Simulation summary

According to r²SCAN solubility by mass action in a pair-diffusion simulation, 32 nm of silicon doped with phosphorus to 1×10²¹ cm⁻³ over a background boron concentration of 1×10¹⁸ cm⁻³ following a 0.007 s anneal at 1250 °C has a surface concentration of electrically active dopant of 33.8 10¹⁹ cm⁻³.